DFT results

| Crystal | Symmetry | Method | Result |
|---|---|---|---|
| Ta3TiZn2Si2 | Fmm2 | MACE-MPA-0 (machine-learned potential) | volume of the conventional unit cell (Z = 4) 488.0 Å³ |
| nickel trialuminide | Pnma | r2SCAN | volume of the conventional unit cell 229.1 Å³; number of formula units Z 4 |
| Sr2CaV2O8 | Cm | PET-OMat-S (machine-learned potential) | volume of the conventional unit cell 373.5 Å³; number of atoms in the cell 26 |
| Hf2ZnCd | P4/mmm | optB88-vdW | volume of the conventional unit cell 77.13 Å³; number of formula units Z 1 |
| strontium triarsenide | C2/m | r2SCAN | volume of the conventional unit cell 408.2 Å³; number of formula units Z 4 |
| FeCoGe4 | P4/nbm | r2SCAN | volume of the conventional unit cell (12 atoms) 170.5 Å³ |
| Hg3Mg4Se7 | R3 | PET-OMat-S (machine-learned potential) | volume of the conventional unit cell (hexagonal axes) 1197 Å³; number of atoms in the cell 42 |
| ZnPtCrO3 | R3m | r2SCAN+U | volume of the conventional unit cell (hexagonal axes, 72 atoms) 821.5 Å³; volume per atom 11.41 Å³ |